formula  space group  system  method  remark  result
SrMgSbF  P4/nmm  -  r2SCAN meta-GGA  -  field gradient Vzz (Sr) 4.41 ×10²¹ V/m²; field gradient's asymmetry (Sr) 0.00; quadrupole coupling size (Sr) 32.5 MHz; highest NQR line (Sr) 5.42 MHz; field gradient Vzz (Mg) -0.006 ×10²¹ V/m²; field gradient's asymmetry (Mg) 0.00
monoclinic EuO(OH)  -  -  r2SCAN meta-GGA  -  formation energy -2.40 eV per atom
LaFe2C3  Cmcm  -  r2SCAN meta-GGA  -  mean Bader charge (La) 1.73 e; mean Bader charge (Fe) 0.65 e; mean Bader charge (C) -1.01 e
YbNiCu<sub>4</sub>  F-43m  -  r2SCAN meta-GGA  -  plasma frequency 3.70 eV; rms Fermi velocity 3.58 ×10⁵ m/s; resistivity times mean free path 13.5 ×10⁻¹⁶ Ω m²
Fe<sub>5</sub>O<sub>7</sub>  Cm  -  r2SCAN+U  -  electron mass (along b) 0.92 m_e; electron mass (along a) 18 m_e
Tb<sub>5</sub>V<sub>2</sub>O<sub>12</sub>  P-1  -  r2SCAN+U shifted to the HSE06 gap  -  refractive index at long wavelengths 2.27; electronic permittivity 5.15; refractive index at 589 nm 1.95; birefringence at long wavelengths 0.408; birefringence at 589 nm 1.346; onset of direct absorption at 1 per μm 1.74 eV
HfTiNbSi<sub>6</sub>  Cm  Va<sub>Si</sub><sup>0</sup> center (next to 4 Hf, 4 Si and 1 Ti), 36-site supercell  HSE03  -  density of states within about 0.4 eV of the Fermi level 0.478 states/eV per atom
Rb<sub>2</sub>Pd<sub>3</sub>S<sub>4</sub>  Fmmm  T/K = 600  r2SCAN meta-GGA  -  median speed (heat carriers along the best direction) 1.5 km/s; median lifetime (heat carriers along the best direction) 2.2 ps
ZrVCu  Imma  -  r2SCAN meta-GGA  -  calculated band gap 0.00 eV
MoNi<sub>8</sub>  I4/mmm  -  r2SCAN meta-GGA  -  site moments (Mo) -0.07 μB
pyrite FeS<sub>2</sub>  Pa-3  -  rev-vdW-DF2  -  spin moment of Fe 0.00 μB
Sr<sub>2</sub>Ag<sub>4</sub>SnGe<sub>3</sub>  P-4m2  -  r2SCAN meta-GGA  -  nearest neighbours (Ag–Ge) 2.56 Å; nearest neighbours (Ag–Sn) 2.78 Å; nearest neighbours (Sr–Ge) 3.39 Å
MnFeNiGa  F-43m  -  DFT (PBEsol)  -  lowest optical phonon at the zone centre (negative if imaginary) 212.6 cm⁻¹
URuS<sub>3</sub>  Pnma  -  r2SCAN meta-GGA  -  electron mass (along c) 2.9 m_e; electron mass (along a) 5.1 m_e; electron mass (along b) 30 m_e
orthorhombic Ba<sub>2</sub>SiO<sub>4</sub>  -  temperature: 300  HSE06 hybrid DFT  -  lattice thermal conductivity in HSE06 at 300 K in the best direction 0.97 W/(m K); mean lattice thermal conductivity with one isotope of each element at 300 K by the Boltzmann equation in HSE06 0.89 W/(m K); share of the heat-carrying phonons' scattering that is by four-phonon collisions at 300 K by the Boltzmann equation in HSE06 25.8 %; free path beyond which half of the heat is carried at 300 K by the Boltzmann equation in HSE06 2.3 nm; lattice thermal conductivity along a at 300 K by the Boltzmann equation in HSE06 0.97 W/(m K); lattice thermal conductivity along b at 300 K by the Boltzmann equation in HSE06 0.93 W/(m K)
Ta<sub>4</sub>Ir<sub>2</sub>N  Fd-3m  -  r2SCAN meta-GGA  -  mean Bader charge (Ta) 1.42 e; mean Bader charge (Ir) -1.91 e; mean Bader charge (N) -1.85 e
KMgCuS2  P2/c  -  SevenNet-0 (machine-learned potential)  -  lowest optical phonon at the zone centre (negative if imaginary) 21.50 cm⁻¹
Hg<sub>3</sub>ZnS<sub>4</sub>  P-43m  Li<sub>Hg</sub> center, at the defect's most favorable μ limit  r2SCAN+rVV10 with HSE06 band edges  further charges may be stable  formation energy with Fermi level at valence band top (charge +1) 0.70 eV; formation energy with Fermi level at valence band top (charge -1) 0.83 eV
lithium niobite (LiNbO<sub>2</sub>)  -  -  r2SCAN meta-GGA  -  Frohlich binding (hole) 54 meV; Frohlich binding (electron) 104 meV
La<sub>3</sub>YTi<sub>4</sub>O<sub>14</sub>  R-3m  -  r2SCAN meta-GGA  -  shear modulus 97.8 GPa; Young's modulus 251 GPa; Poisson ratio 0.28; density 5.53 g/cm³; hydrostatic bulk modulus 192 GPa; universal anisotropy index 0.03
(10-2) AlSiO<sub>3</sub>(OH) phase Egg surface  -  terminated by O over O and SiH, from the bulk band edges  HSE06 hybrid DFT  -  surface electron affinity 1.38 eV
Fe<sub>3</sub>Cr<sub>2</sub>Ti(PO<sub>4</sub>)<sub>6</sub>  P1  -  r2SCAN+U  -  formation energy -2.36 eV per atom
VMn<sub>5</sub>Co<sub>6</sub>  Cmmm  -  r2SCAN meta-GGA  -  net magnetic moment 1.85 μB per atom
ZnSnAs<sub>2</sub>  R3m  -  r2SCAN+rVV10  -  mean Bader basin volume (Zn) 16.2 Å³; mean Bader basin volume (Sn) 24.7 Å³; mean Bader basin volume (As) 29.5 Å³
Er<sub>2</sub>CrS<sub>4</sub>  Pca2<sub>1</sub>  -  r2SCAN meta-GGA  -  electron density of states mass 0.73 m_e; effective density of conduction states at 300 K 1.6e+19 per cm³; distance to the next conduction band of its spin 0.15 eV; hole mass 2.6 m_e; hole density of states mass 2.6 m_e; effective density of valence states at 300 K 1.1e+20 per cm³
Pd6PtAu  C2/m  -  r2SCAN meta-GGA  -  states at the Fermi level 1.25 per eV per atom
NaSrP  F-43m  -  DFT-LDA  -  lowest optical phonon at the zone centre (negative if imaginary) 169.7 cm⁻¹
Ca<sub>2</sub>Pd<sub>4</sub>Sn<sub>3</sub>As  P-4m2  -  r2SCAN meta-GGA  -  interband ε2 (3 eV) 5.5; interband ε2 (5 eV) 7.2
LaCuOSe  P4/nmm  Va<sub>Cu</sub> center, at the defect's most favorable μ limit  r2SCAN with HSE06 band edges  -  formation energy with Fermi level in mid gap -0.88 eV
In<sub>2</sub>GeTe<sub>4</sub>  I-42m  -  r2SCAN with spin–orbit coupling  The undoped crystal's own electrons and holes change the coefficient by 10 μV/K or more up to 10¹⁹ per cm³ at 300 K, up to 10²⁰ at 600 K and up to 10²⁰ at 900 K, and the second set's often at heavier doping and lower temperature too. Those values, of which some even have their sign reversed, hang on the gap, and on giving electrons and holes the same relaxation time. r2SCAN usually makes a gap too narrow. HSE06 gives these bands a gap of 0.29 eV  undoped conductivity over relaxation time (a, 300 K) 1.1 ×10¹⁸ per Ω m s; undoped conductivity over relaxation time (a, 600 K) 4.9 ×10¹⁸ per Ω m s; undoped conductivity over relaxation time (a, 900 K) 10 ×10¹⁸ per Ω m s; undoped conductivity over relaxation time (c, 300 K) 0.86 ×10¹⁸ per Ω m s; undoped conductivity over relaxation time (c, 600 K) 3.7 ×10¹⁸ per Ω m s; undoped conductivity over relaxation time (c, 900 K) 7.4 ×10¹⁸ per Ω m s
RbLiY2O4  Cmcm  -  r2SCAN meta-GGA  -  hole mass (along c) 2.2 m_e; hole mass (along a) 5.7 m_e; hole mass (along b) 17 m_e
ScMg<sub>4</sub>Hf  P4/mmm  -  r2SCAN meta-GGA  -  elastic constant (C11) 109 GPa; elastic constant (C12) 17.1 GPa; elastic constant (C13) 38.2 GPa; elastic constant (C33) 74.0 GPa; elastic constant (C44) 57.9 GPa; elastic constant (C66) 19.8 GPa